DFT results

With r²SCAN+rVV10, we obtain for Rb2Tl2HgBr6 [C2/m] an E_form of -1.17 eV/atom.
Calculations on AlCr(BO3)2 [R-3] with r2SCAN meta-GGA yield a bulk modulus K of 221 GPa.
With r2SCAN meta-GGA, we obtain for AgCd2GaSe2S2 [Cm] a Fröhlich α for holes of 0.94 and an electron Fröhlich coupling constant of 0.46.
Calculations on La2AlSn2 [C2/m] with r2SCAN meta-GGA yield a Vzz at the Al nucleus of -0.90 ×10²¹ V/m², a quadrupole asymmetry parameter for aluminum of 0.37, a magnitude of CQ(Al) of 3.18 MHz and a maximum aluminum nuclear quadrupole resonance (NQR) frequency of 0.930 MHz.
With r²SCAN+rVV10, we obtain for arsenic-selenium glass (32 at.% As and 68 at.% Se) (remark: a learned potential made the glass) a mass density of 4.35 g cm⁻³.
With r2SCAN meta-GGA, we obtain for NbMnSi [P-62m] an E_form of -0.60 eV/atom.
With r²SCAN+rVV10, we obtain for Y2FeS5 [P21] a ρ of 4.25 g cm⁻³, an energy relative to competing phases of 163 meV/atom, an E_coh of 5.19 eV/atom and an electronic DOS g(EF) of 0.08 per eV per atom.
With r²SCAN+U, we obtain for Ra2CoMoO6 [Fm-3m] a magnitude of CQ(O) of 2.22 MHz and a maximum oxygen nuclear quadrupole resonance (NQR) frequency of 0.666 MHz.
With r2SCAN meta-GGA, we obtain for brannerite-type zinc metavanadate [C2/m] a magnitude of CQ(V) of 6.53 MHz and a maximum vanadium nuclear quadrupole resonance (NQR) frequency of 1.37 MHz.
With r2SCAN meta-GGA, we obtain for LiFeF6 [R-3] (+3.6% [0001]/[11-20] shear strain) a lowest q = 0 optical phonon frequency ν_opt (minus sign if imaginary) of 108.3 cm^-1.
Calculations on Li3TiF8 [Cmcm] with r²SCAN shifted to the HSE06 gap yield a n∞ of 1.53, an ion-clamped dielectric constant of 2.33, a refractive index at a wavelength of 589 nm of 1.55, a birefringence Δn at long wavelengths of 0.156, an optical birefringence at 589 nm of 0.186 and an Abbe number Vd of 28.
With r2SCAN meta-GGA, we obtain for Eu2VO4(SO4) [I-4m2] a ρ of 5.09 g cm⁻³.
Calculations on MgGaF5 [P212121] with r2SCAN meta-GGA yield a root mean square displacement (RMSD) of F along the crystallographic a axis at 298 K of 0.099 Å, an RMS atomic displacement (F, b axis, 298 K) of 0.099 Å and an rms displacement of F along c at 298 K of 0.100 Å.
Calculations on CeZn3 [Cmcm] with r2SCAN meta-GGA yield an energy above the convex hull of 7 meV/atom, an E_coh of 2.43 eV/atom and a ρ of 7.25 g cm⁻³.
Calculations on a N vacancy in C18H6F6N2O4 [P21/c] with r²SCAN+rVV10 with HSE06 band edges yield a ZPL energy for hole capture by the -1 charge state of 2.56 eV, a reorganisation energy λ for hole capture by a centre of charge -1 of 0.29 eV, a mean phonon energy of the q → q + 1 hole-capture transition with q = -1 of 132 meV, a classical hole capture barrier from the configuration coordinate diagram (initial charge -1) of 4.54 eV, a luminescence band maximum for radiative capture of a hole by the defect with charge -1 of 2.28 eV and a 300 K emission peak width (FWHM) for capture of a VBM hole by the -1 charge state of 0.46 eV.
Calculations on KTaS5 [P21/c] with r²SCANh yield an E_form of -0.97 eV/atom.